Co3Ni2 [R-3m] by r²SCAN → unscreened intraband plasma energy 7.13 eV, lowest bare plasma energy over all polarisations 6.44 eV, ħω of the lowest plasmon 11.90 eV, Q$_{LSP}$ (−ε′/ε″) at 633 nm 0.51, solar-weighted absorptance of an optically thick sample 27 %, luminous transmittance of a 10 nm thick film 20 %
orthorhombic LaAm$_3$N$_4$ [Cmmm] by r²SCAN → real part of the dielectric constant at a wavelength of 633 nm 5.4, absorptive part ε$_2$ of the complex permittivity for 633 nm light 6.3
monoclinic TlBaMnCl$_5$ [C2/c] by r2SCAN+U+rVV10 shifted to the HSE06 gap → direct-transition absorption onset at α = 1 × 10⁴ cm⁻¹ 5.40 eV, theoretical absorption onset energy minus bandgap 0.04 eV, direct-transition absorption onset at α = 10 × 10⁴ cm⁻¹ 5.76 eV, direct contribution to the absorption coefficient at 589 nm 0.00 per μm, η$_{max}$ of an ideal 0.5 μm thick solar cell (direct transitions only) 0.0 %
Sr2MgBiSb [Cmc21], Li on Mg's site by HSE06 → (-1/0) acceptor level above the valence band 0.03 eV, (-1/0) acceptor level below the conduction band 1.15 eV
rhombohedral GdCuO$_2$ [R-3m] by r²SCAN → K/G 3.77, v$_l$ 5.04 km/s, transverse speed of sound 2.23 km/s, Debye-averaged speed of sound 2.52 km/s, Debye characteristic temperature 297 K, κ$_{min}$ 0.83 W/m-K
monoclinic Pb$_3$Sn$_2$HgS$_6$ [C2/m], on the lattice of Pb3Sn2HgSe6 by PBEsol → mean nearest-neighbour distance 2.727 Å, average distance from the S site to its 6 nearest neighbors 2.996 Å
L10 CoPt [P4/mmm], -2.25% biaxial strain in the (001) plane, other dimensions held by PBEsol+DMFT → largest persistent d-electron local moment in the paramagnet 1.020 μ_B, maximum short-time (τ = 0) d-shell moment 1.704 μ_B, quasiparticle mass enhancement factor m*/m$_b$ 2.304
orthorhombic YCu$_2$ [Imma] by optB86b-vdW → bulk modulus 90 GPa
rhombohedral Ta$_4$Mo [R-3m] by MACE-MPA-0 (machine-learned potential) → C44 64.12 GPa, VRH Poisson's ratio 0.386, polycrystalline P-wave velocity 4.390 km/s, isotropic aggregate V$_S$ 1.889 km/s, elastic Debye temperature θ$_D$ 244.1 K
monoclinic Mn(OH)Br [C2/m] by r2SCAN+U+rVV10 → Br 4p electron count per atom (filled states) 5.6, normalized first moment of the occupied Br 4p projected density of states about the VBM -2.35 eV
monoclinic Li$_2$CuF$_5$ [C2/c] by r2SCAN shifted to the HSE06 gap → refractive index in the long-wavelength limit 1.62, optical permittivity ε$_{opt}$ 2.61, n(589 nm) 1.66, long-wavelength Δn 0.046, Δn(589 nm) 0.064, Abbe number (ν$_d$) 18
monoclinic FrBaAsSe$_4$ [P2$_1$/m] by r2SCAN+rVV10 → hull distance 0.0 meV atom⁻¹, mass density 5.21 g/cm3, E$_{form}$ (SOC) -1.156 eV/atom
monoclinic Mg$_2$PtGe [P2$_1$/m] by r²SCAN → E$_{form}$ -0.6 eV/atom
hexagonal Hf$_4$AlC$_2$S [P-6m2] by r²SCAN → electron-phonon interaction constant λ$_{el}$-ph 0.17, relative contribution of the three lowest phonon branches to λ 17 %, SC transition temperature (Tc) 0.00 K, T$_c$^aniso 0.00 K, electronic heat capacity coefficient renormalised by electron-phonon coupling 4.1 mJ/(K² mol of formula units), D(E$_F$) including both spins 0.18 per eV per atom
monoclinic LiBeSc$_5$V$_2$N$_8$(0 0 1) [P2/m] by r²SCAN → surface energy per unit area 0.8 J/m^2
monoclinic AuAsTe$_2$ [P2] by r2SCAN+rVV10 → Te 5s electron count per atom (filled states) 1.8, normalized first moment of the occupied Te 5s projected density of states about the VBM -11.46 eV, Te 5p electron count per atom (filled states) 4.2, normalized first moment of the occupied Te 5p projected density of states about the VBM -3.03 eV
c-In$_2$O$_3$, carbon–molybdenum defect pair (C$_{\mathrm{O}}$–Mo$_{\mathrm{In}}$) by r²SCAN (remark: C_O–Mo_In(+6) has rearranged away from the named sites; C_O–Mo_In(+6) may not be converged; the host may rearrange around C_O–Mo_In(+6); a level of C_O–Mo_In may be missing) → metastable (+6/+7) transition level above the valence band -0.23 eV, metastable (+5/+6) transition level above the valence band 0.71 eV
tetragonal Zr$_3$Ag$_2$Zn [P4/mmm] by r²SCAN → ε$_2$ at 3 eV excluding the intraband (Drude) term 11, ε$_2$ at 5 eV excluding the intraband (Drude) term 5.5
monoclinic Na(H$_3$PO$_4$)(HSO$_4$) [P2$_1$] by r2SCAN+rVV10 and r2SCAN → single-crystal elastic constant C11 46.7 GPa, single-crystal elastic constant C12 28.0 GPa, single-crystal elastic constant C13 19.2 GPa, single-crystal elastic constant C22 46.7 GPa, single-crystal elastic constant C23 21.9 GPa, single-crystal elastic constant C33 38.7 GPa
tetragonal Bi$_2$CdO$_4$ [I4$_1$/amd] by HSE06 → theoretical electronic band gap 4.1 eV
Zr3S [Cmcm] by r²SCAN → bulk modulus 123 GPa
monoclinic Si$_2$Se$_3$S [Cm], electron carriers by HSE06 with spin–orbit coupling → maximum PF/τ at 300 K 4.9 ×10¹⁰ W/(m K² s), maximum PF/τ at 600 K 13 ×10¹⁰ W/(m K² s), maximum PF/τ at 900 K 25 ×10¹⁰ W/(m K² s)
trigonal Ti$_2$V$_4$O$_9$ [P-3c1] by HSE06 → largest magnitude of the magnetisation integrated over one V-centred atomic sphere 1.88 μ_B
Ta5C3 [Pbca] by r²SCAN → magnetic moment 0.0 μ_B/atom
cubic Cr$_2$Rh [Fd-3m] by PBEsol → mean density of states in a window of roughly ±0.2 eV centred on E$_F$ 0.795 states/eV per atom, G$_H$ 123.8 GPa, Young's modulus E in the Hill approximation 323.3 GPa, C11 423.2 GPa, C12 203.4 GPa, C44 134.1 GPa
monoclinic Ga$_2$AlB$_2$P$_5$ [Cm] by MACE-MPA-0 (machine-learned potential) → lowest optical phonon frequency at Γ (imaginary shown as negative) 83.13 cm-1
monoclinic PtUSe$_4$ [P2/m] by r2SCAN+rVV10 → ρλ figure of merit along the worst transport axis 129 ×10⁻¹⁶ Ω m²
amorphous 67SiO$_2$·11.7K$_2$O·21.2CaO by r2SCAN+rVV10 (remark: a learned potential made the glass; the cells have voids; this method failed its lab check; its conductivities tend to be low) → Allen-Feldman thermal conductivity at 100 K 0.384 W/m-K, Allen-Feldman thermal conductivity at 150 K 0.501 W/m-K, Allen-Feldman thermal conductivity at 200 K 0.576 W/m-K, Allen-Feldman thermal conductivity at 250 K 0.629 W/m-K, Allen-Feldman thermal conductivity at 400 K 0.721 W/m-K, Allen-Feldman thermal conductivity at 500 K 0.755 W/m-K
Au(001) on Al2O3(01−12) (corundum structure) by r2SCAN+rVV10 (remark: this method failed a lab check: a work of adhesion's change between two substrates) → ideal work of separation 0.880 J/m^2, work of adhesion W$_{ad}$ (at most 2γ_metal) 0.879 J/m^2, contact angle (CA) 112 °; vs measured: Au on Al2O3: work of adhesion 0.265 J/m² (liquid metal, at metal's melting point)
triclinic Ca$_8$Zn$_4$Ge$_5$Si$_3$O$_{28}$ [P1] by r²SCAN → E$_{form}$ -2.6 eV/atom
rhombohedral Nb$_2$B [R3m] by r²SCAN → mean atomic volume 14 Å³ per atom
orthorhombic Sr$_5$CaAs$_4$ [Immm] by r2SCAN+rVV10 → average Bader volume of Sr 23.9 Å³, average Bader volume of Ca 16.6 Å³, average Bader volume of As 53.2 Å³